Calculated properties

Q: What does r2SCAN+rVV10 give for Ca4P2O [I-42d]?
A: The unit cell volume (Z = 4) is 620.5 Å³ and the volume per atom is 22.16 Å³.

Task: estimate the PBEsol result for Zr2LiScO6 [I-42m].
Answer: conventional cell volume (20 atoms) 246.7 Å³

Task: estimate the r2SCAN+rVV10 result for AlGa11O18 [Cm].
Answer: unit cell volume 618.6 Å³ and number of formula units Z 2

Q: What does SG4 give for AuRb2F [R-3m]?
A: The unit cell volume (hexagonal axes, Z = 3) is 363.2 Å³.

Task: estimate the r2SCAN result for SnIn2Na [P4/mmm].
Answer: unit-cell volume 101.8 Å³ and number of atoms in the cell 4

Q: What does r2SCAN+rVV10 give for PdHCl5 [Cm]?
A: The volume of the unit cell is 290.5 Å³ and the number of atoms in the cell is 14.

Task: estimate the rev-vdW-DF2 result for SnF3Br [Pmmn].
Answer: unit cell volume 202.1 Å³ and number of atoms in the cell 10

Task: estimate the r2SCAN result for RhNaF4 [P21/c].
Answer: unit cell volume 307.9 Å³, number of atoms in the cell 24 and volume per atom 12.83 Å³

Task: estimate the r2SCAN result for Fe4BaS7 [Cm].
Answer: cell volume V (24 atoms) 538.3 Å³

Q: What does PBEsol give for Ga2PbIr2 [P63/mmc]?
A: The volume of the conventional unit cell (10 atoms) is 184.1 Å³.

Q: What does MACE-MPA-0 (machine-learned potential) give for Ag2Ba [Cmmm]?
A: The unit cell volume is 185.2 Å³ and the number of atoms in the cell is 6.

Q: What does LAK give for cubic perovskite SnSrO3?
A: The cell volume V is 67.91 Å³ and the number of atoms in the cell is 5.

Q: What does r2SCAN+rVV10 give for Nb2SnO6 [P-31m]?
A: The unit cell volume (Z = 1) is 123.5 Å³.

Task: estimate the PBEsol result for ZrTiTa12 [R-3].
Answer: unit cell volume (hexagonal axes) 749.2 Å³ and number of atoms in the cell 42

Task: estimate the r2SCAN result for B2 USb.
Answer: cell volume 52.92 Å³ and number of formula units Z 1

Task: estimate the LAK result for GdScS3 [Pnma].
Answer: unit cell volume (20 atoms) 444.8 Å³

Q: What does PET-OMat-S (machine-learned potential) give for VInO4 [Cmmm]?
A: The volume of the unit cell (Z = 2) is 141.3 Å³.

Q: What does PBEsol give for CdIn2S2Se2 [C2]?
A: The unit cell volume is 373.8 Å³ and the number of formula units Z is 2.

Task: estimate the PBE result for MgO [P42/mnm].
Answer: unit cell volume (Z = 4) 102.1 Å³ and volume per atom 12.76 Å³

Task: estimate the r2SCAN+D3(BJ) result for ZnS2C2Te6F6 [R-3].
Answer: cell volume (hexagonal axes) 1150 Å³, number of formula units Z 3 and volume per atom 22.54 Å³

Q: What does r2SCAN give for ZnCdNa2Br4 [I-42m]?
A: The volume of the conventional unit cell (16 atoms) is 544.3 Å³.

Task: estimate the r2SCAN+D3(BJ) result for Re2Mo2SSe7 [P3m1].
Answer: unit-cell volume 239.5 Å³, number of atoms in the cell 12 and volume per atom 19.96 Å³

Q: What does r2SCAN give for HgPb3F8 [Pm-3m]?
A: The unit-cell volume (12 atoms) is 197.2 Å³.

Q: What does SevenNet-l3i5 (machine-learned potential) give for SnTe2O6 [Pa-3]?
A: The cell volume V (Z = 4) is 653.7 Å³ and the volume per atom is 18.16 Å³.

Task: estimate the EAM (force field) result for PdFe2 [P-6m2].
Answer: unit cell volume (6 atoms) 77.49 Å³

Q: What does PBEsol give for SrSi2-type BaSi2?
A: The unit cell volume is 295.5 Å³, the number of atoms in the cell is 12 and the volume per atom is 24.62 Å³.

Q: What does r2SCAN give for FeMnBaAs2 [I-4m2]?
A: The unit cell volume (Z = 2) is 223.9 Å³.

Q: What does HSE06+D3 give for ZnCdHgMgTe4 [I-4]?
A: The conventional cell volume is 503.8 Å³, the number of formula units Z is 2 and the volume per atom is 31.49 Å³.

Q: What does vdW-DF-C09 give for HgPbBaO2Cl2 [Cm]?
A: The volume of the conventional unit cell (Z = 2) is 317.8 Å³.

Task: estimate the HSE06 result for Y3LaO6 [Ia-3].
Answer: unit cell volume 1252 Å³ and number of atoms in the cell 80

Q: What does r2SCAN+rVV10 give for RbSb2O3Br [R3m]?
A: The unit cell volume (hexagonal axes, 21 atoms) is 509.5 Å³.

Task: estimate the SevenNet-l3i5 (machine-learned potential) result for Ni2TiHfGe2 [Cm].
Answer: unit cell volume 191.0 Å³ and number of atoms in the cell 12